Calculated properties

BiAlPAs [P3m1]
functional: PET-OMAD-S (machine-learned potential)
unit-cell volume: 109.6 Å³
number of formula units Z: 1

Ag3SO4F [P-43m]
functional: HSE06
unit-cell volume: 129.3 Å³
number of atoms in the cell: 9

rhombohedral aluminum carbide
functional: r²SCAN
unit-cell volume (hexagonal axes): 239.8 Å³
number of atoms in the cell: 21

Ti3Pt2NiSi3 [Imm2]
functional: PBEsol
unit-cell volume: 283.5 Å³
number of formula units Z: 2
volume per atom: 15.75 Å³

La-Y-Bi compound LaYBi [P4/nmm]
functional: PBEsol
unit-cell volume (Z = 2): 188.5 Å³

zinc-blende Si₀.₅Sn₀.₅
functional: PET-OMat-S (machine-learned potential)
unit-cell volume: 223.9 Å³
number of atoms in the cell: 8

cesium lithium nickel fluoride CsLiNiF₆ [P312]
functional: PET-OMAD-S (machine-learned potential)
unit-cell volume: 145.5 Å³
number of formula units Z: 1

In₃Al₂PSb₄ [R3m]
functional: r²SCAN
unit-cell volume (hexagonal axes): 925.5 Å³
number of atoms in the cell: 30
volume per atom: 30.85 Å³

La4Ir8Si3Ge5 [C2]
functional: PBEsol
unit-cell volume (40 atoms): 717.9 Å³

yttrium scandium indium nitride YScIn₂N₄ [Pmmm]
functional: PBE
unit-cell volume: 106.8 Å³
number of atoms in the cell: 8
volume per atom: 13.35 Å³

tantalum aluminum carbide Ta₂AlC [R3m]
functional: PET-OMat-S (machine-learned potential)
unit-cell volume (hexagonal axes, 12 atoms): 174.3 Å³
volume per atom: 14.53 Å³

Cu₃Si (tricopper silicide) [P6₃/mmc]
functional: r²SCAN
unit-cell volume: 93.12 Å³
number of atoms in the cell: 8